First-principles data

Within r²SCAN, intermetallic Ca3InGa2 (P4/mmm) is found to have a resistivity–mean free path product along the worst axis of 12.6 ×10⁻¹⁶ Ω m².

CsPu(PO4)2 (P-3) was studied in r²SCAN, where its m(Pu) equals 2.81 μB.

The (10-2) facet of bismuth scandium selenide BiScSe3 (P2_1/m) (Se-terminated, with Se and Sc beneath) was studied in r2SCAN+rVV10, where its outward displacement of the outermost Se atoms relative to the slab centre equals 0.01 Å.

Within r²SCAN, the scandium cobalt arsenide Sc2CoAs (Amm2) is found to have a resistivity–mean free path product along the worst axis of 124 ×10⁻¹⁶ Ω m².